Simulation summary

rock salt lanthanum monobismuthide / linear response in PBEsol / electron-phonon mass enhancement parameter λ 0.08
rock salt titanium(III) nitride, at p = 4.5 GPa / GGA-PBEsol / electrical resistivity at 300 K 13.2 uOhm cm; vs measured: TiN (Fm-3m) at ambient pressure: resistivity = 25 μΩ cm (bulk)
Ga2CuAgSe4 (I-4) / r2SCAN, averaged at 300 K / ⟨m_h*⟩ 0.70 mₑ
Ni2LuGe2 (I4/mmm) / PET-OMat-S (machine-learned potential) / formation enthalpy -0.64 eV/atom
MgInP3O9 (P-6c2), gap: HSE06, wavelength: 589, thickness: 500 / r2SCAN with independent particles and HSE06's gap, at long wavelengths / static refractive index in the independent-particle approximation 1.70 / IPA birefringence Δn(0) in the static limit 0.049
CdHgSr (P63/mmc) / r²SCAN / density 7.67 g cm⁻³ / crystal binding energy relative to isolated atoms 1.58 eV/atom / density of states at the Fermi level 0.605 per eV per atom
CdCaO2 (R-3m) / r2SCAN, averaged at 300 K / ⟨m_h*⟩ 1.09 mₑ
MnI2·2H2O (Pmm2) / r2SCAN+rVV10 / computed min. direct gap 1.49 eV
BiCuBaAs (I4/mmm) / r²SCAN / V/N 27.8 Å^3/atom
Ge2SbInTe5 (P3m1) / optB86b-vdW / computed E_g (direct) 0.591 eV
B2 AuMg / GGA-PBEsol (remark: without LO-TO splitting) / top zone-centre optical mode 205 cm-1
Ba2MnTcO6 (R-3m) / r2SCAN+U / saturation magnetisation μ_0M_s 0.00 T